First-principles data

We ran r2SCAN+rVV10 on the 119Sn Mössbauer parameters of Na3NpSn2Se6 in No. 12 and found that its isomer shift against CaSnO3 or SnO2 (Sn) is 3.36 mm/s, its quadrupole splitting (Sn) is 0.02 mm/s, its field gradient Vzz (Sn) is -0.28 ×10²¹ V/m² and its field gradient's asymmetry (Sn) is 0.64.